formula, symmetry, system, method, maximum S²σ/τ at 300 K [×10¹⁰ W/(m K² s)], maximum S²σ/τ at 600 K [×10¹⁰ W/(m K² s)], maximum S²σ/τ at 900 K [×10¹⁰ W/(m K² s)]
Rb4Mg3H10, Cmce, conduction-band electrons, r2SCAN + SOC, 9.5, 25, 37